First-principles data

Calculations on orthorhombic TcOCl$_{2}$F (space group Immm) with vdW-DF3-opt2 (remark: the magnetic order is undecided) yield a maximum on-site magnetic moment of 0.57 μB, a spontaneous magnetization of 0.16 T, a Fermi-level spin polarization magnitude of 61 % and an energy by which FM order is favored over the best competing order of -2 meV per magnetic atom. Calculations on monoclinic Cd$_{2}$Cr$_{3}$RhSe$_{8}$ (space group C2/c) with r2SCAN yield a computed direct band gap of 1.05 eV. Calculations on ThWB2 (space group Pnma) with r2SCAN yield a current spin polarisation (positive for majority spin) of 0.0 %, a minimum plasma energy ħω_p over all directions of 1.54 eV, a largest principal plasma frequency of 2.00 eV, a resistivity scaling figure of merit ρ$_{0}$ × λ of 40.2 10⁻¹⁶ Ω m², a best-axis resistivity scaling figure of merit ρ$_{0}$ × λ of 33.0 10⁻¹⁶ Ω m² and a product of bulk resistivity and mean free path along the least favourable axis of 49.3 10⁻¹⁶ Ω m². With r2SCAN, we obtain for tetragonal TiMn$_{2}$Ni$_{4}$Al (space group P4/mmm) an E$_{form}$ of -0.39 eV atom⁻¹. With an independent-particle absorption spectrum (r²SCAN, shifted to HSE06's gap), we obtain for hexagonal Ba$_{2}$InAlO$_{5}$ (space group P6$_{3}$/mmc) a birefringence at 589 nm of 0.050, a real refractive index (589 nm) of 1.88 and a computed blueshift of the optical absorption onset from the electronic band gap of 0.22 eV. With PBEsol, we obtain for InN (indium nitride) (P = 4.5 GPa) a (V − V$_{0}$)/V$_{0}$ of -3.029 %. With r2SCAN, we obtain for cubic Sc$_{2}$WN$_{4}$ (space group Fd-3m) a density ρ of 6.43 g/cm3 and a cohesive energy of 6.44 eV atom⁻¹. With PBE force theorem, mean field, we obtain for orthorhombic Zr$_{2}$FeAl$_{3}$ (space group Pmna) (transition: Néel) a MFA Néel temperature from force-theorem J$_{ij}$ of 290 K.